| Crystal | Space group | Theory | ΔH_f [eV atom⁻¹] | experimental value |
|---|---|---|---|---|
| orthorhombic Zr3TiHf2Ge4 | Amm2 | r²SCAN | -0.81 | - |
| alpha-Bi2Mo3O12 | - | r2SCAN+rVV10 | -1.95 | - |
| monoclinic PaTaO5 | C2/c | r²SCAN | -3.49 | - |
| tetragonal TiGe7O16 | P-4 | HSE | -1.86 | - |
| rhombohedral CdAlSbSe | R3m | SevenNet-l3i5 (machine-learned potential) | -0.44 | - |
| triclinic BiSc2F3 | P-1 | r2SCAN+rVV10 | -3.08 | - |
| monoclinic Rb3CmP2S8 | P21 | r2SCAN+rVV10 | -1.25 | - |
| trigonal CuRhF6 | P-31c | r²SCAN | -1.78 | - |
| trigonal Hf2Zr2CN3 | P-3m1 | r²SCAN | -1.65 | - |
| orthorhombic GaSc2AlN4 | Pmmm | r2SCAN+SOC | -1.36 | - |
| Pt3Rh6Se16 | P3m1 | r2SCAN+rVV10 | -0.44 | - |
| SrAu2Sb2 | P4/nmm | r2SCAN+rVV10 | -0.56 | - |
| Sc5TeSe4 | Immm | r²SCAN | -1.67 | - |
| rock-salt NaI | - | PET-OMATPES (a learned potential that was trained on r2SCAN), at its own relaxed structure and not DFT's | -1.50 | formation enthalpy -288 kJ/mol, or -1.49 eV/atom (298 K) |
| rhombohedral CaHf4(PO4)6 | R-3 | r²SCAN | -3.05 | - |
| orthorhombic HfNb2Mo2 | Cmcm | r²SCAN | -0.05 | - |
| tetragonal Y2ScTe2 | P4/mbm | r2SCAN+rVV10 | -1.15 | - |
| rhombohedral KV(SO4)2 | R-3 | r2SCAN+U | -1.98 | - |
| trigonal Mg3ZnO4 | P3m1 | GGA-PBEsol | -2.36 | - |
| trigonal AlGe2Te | P-3m1 | r2SCAN+rVV10 | -0.25 | - |
| tetragonal MgCo8 | I4/mmm | r²SCAN | 0.07 | - |
| MnFe2F8 | I-42m | r2SCAN+U | -2.69 | - |
| tetragonal Ti2MnNiPt2Al2 | P-4m2 | r²SCAN | -0.78 | - |
| Sc2RuZn2 | I4/mmm | r²SCAN | -0.48 | - |